Simulation summary

| Formula | Symmetry | Case | Method | 300 K resistivity of 8-nm-wide square nanowires from r2SCAN, corrected for spin-orbit interaction where applicable [μΩ-cm] |
|---|---|---|---|---|
| hexagonal C1 Se1 Ti2 | P6_3/mmc, hexagonal | spin-orbit: if heavy | r2SCAN meta-GGA | 48.6 |